Computed values

DD-RSH-CAM gives a S vacancy (VS) in tungsten sulfoselenide (WSeS) (P-6m2) a (−1/0) defect level above the top of the valence band of 1.00 eV and a (−1/0) defect level below the bottom of the conduction band of 0.25 eV.
r2SCAN with HSE06 band edges predicts that a Si vacancy (VSi) in bridgmanite (magnesium metasilicate) (Pnma) has a (−4/−3) defect level above the top of the valence band of 3.05 eV and a (−4/−3) defect level below the bottom of the conduction band of 4.88 eV.
r2SCAN with HSE06 band edges predicts that a Mo vacancy (VMo) in wolframite-type magnesium molybdate has a (+3/+4) defect level above the top of the valence band of 0.17 eV, a (+3/+4) defect level below the bottom of the conduction band of 3.78 eV, a (+2/+3) defect level above the top of the valence band of 0.54 eV, a (+2/+3) defect level below the bottom of the conduction band of 3.41 eV, a (+1/+2) defect level above the top of the valence band of 0.55 eV and a (+1/+2) defect level below the bottom of the conduction band of 3.40 eV.
HSE predicts that a F substitutional on O (FO) in magnesium metaphosphate (MgP2O6) (C2/c) (site 8f at 0.03 0.38 0.4) has a (−1/+1) defect level above the top of the valence band of 5.00 eV and a (−1/+1) defect level below the bottom of the conduction band of 2.74 eV.
HSE gives a F substitutional on O (FO) in barium tellurite (BaTeO3) (P2_1/m) (site 2e at 0.85 0.25 0.89) a (−1/+1) defect level above the top of the valence band of 2.96 eV and a (−1/+1) defect level below the bottom of the conduction band of 0.94 eV.
r2SCAN with HSE06 band edges gives O vacancy in TiGe2O6 (C2/c) (site 8f at 0.13 0.52 0.44) a (0/+2) defect level above the top of the valence band of 2.82 eV, a (0/+2) defect level below the bottom of the conduction band of 2.31 eV, a (−1/0) defect level above the top of the valence band of 4.53 eV, a (−1/0) defect level below the bottom of the conduction band of 0.59 eV, a (−2/−1) defect level above the top of the valence band of 4.69 eV and a (−2/−1) defect level below the bottom of the conduction band of 0.43 eV.
HSE predicts that an Al substitutional on Mg (AlMg) in Ag2MgGeO4 (I-4) (remark: further charges may be stable) has a (0/+1) defect level above the top of the valence band of 1.93 eV and a (0/+1) defect level below the bottom of the conduction band of 0.05 eV.
r²SCAN gives an Al–Sr defect pair (AlZr–SrZr) in m-zirconia (remark: the host may rearrange around Al_Zr–Sr_Zr(-1)) a (−3/−1) defect level above the top of the valence band of 1.21 eV.
HSE predicts that a N substitutional on O (NO) in sphene (calcium titanium silicate) (C2/c) (site 8f at 0.1 0.21 0.62) (remark: further charges may be stable) has a (+2/+3) defect level above the top of the valence band of 1.17 eV, a (+2/+3) defect level below the bottom of the conduction band of 3.52 eV, a (+1/+2) defect level above the top of the valence band of 2.11 eV, a (+1/+2) defect level below the bottom of the conduction band of 2.57 eV, a (−1/+1) defect level above the top of the valence band of 2.17 eV and a (−1/+1) defect level below the bottom of the conduction band of 2.52 eV.
PBE0 predicts that a Nb–vacancy defect pair (NbHf–VHf) in monoclinic hafnium oxide (P2_1/c) (remark: Nb_Hf–v_Hf(-4) may not be converged; Nb_Hf–v_Hf(-5) may not be converged; Nb_Hf–v_Hf can rearrange into a lower defect; at or just beyond a band edge in HSE06) has a (−5/−4) defect level above the top of the valence band of 6.03 eV and a (−5/−4) defect level below the bottom of the conduction band of 0.42 eV.
HSE predicts that Si on N's site in C2H9BKN (P21/c) has a (0/+1) defect level above the top of the valence band of 1.15 eV, a (0/+1) defect level below the bottom of the conduction band of 3.87 eV, a (−1/0) defect level above the top of the valence band of 3.67 eV and a (−1/0) defect level below the bottom of the conduction band of 1.35 eV.
r2SCAN with HSE06 band edges predicts that a Mo antisite on the Bi site (MoBi) in bismuth molybdenum oxide (Bi10Mo3O24) (C2) (site 4c at 0.24 0.48 0.81) (remark: From another starting structure this defect rearranged the whole cell, so a lower form exists, its energies are upper limits, and its levels may be wrong) has a (+2/+3) defect level above the top of the valence band of 2.60 eV, a (+2/+3) defect level below the bottom of the conduction band of 1.22 eV, a (0/+2) defect level above the top of the valence band of 2.80 eV, a (0/+2) defect level below the bottom of the conduction band of 1.01 eV, a (−1/0) defect level above the top of the valence band of 3.21 eV and a (−1/0) defect level below the bottom of the conduction band of 0.61 eV.